Calculated properties

- Nb2InC MAX phase (P63/mmc): rev-vdW-DF2 density of states within about 0.2 eV of the Fermi level 0.440 states/eV per atom
- Zr₂HfO₂ (Amm2): DFT-r2SCAN formation energy -2.3 eV/atom